r²SCAN run on tetragonal Ge3 Ir4 Y2 Zn1 [P-4m2] finished: conventional cell volume (10 atoms) = 176.4 Å³
r²SCAN run on hexagonal As1 Ir1 Zr1 [P6_3mc] finished: unit cell volume (24 atoms) = 452.6 Å³
MACE-MPA-0 (machine-learned potential) run on rhombohedral Au1 F6 Fe1 [R-3] finished: cell volume V (hexagonal axes, 24 atoms) = 367.5 Å³, volume per atom = 15.31 Å³
r²SCAN run on CaHN [I4mm] finished: conventional cell volume (6 atoms) = 70.19 Å³, volume per atom = 11.70 Å³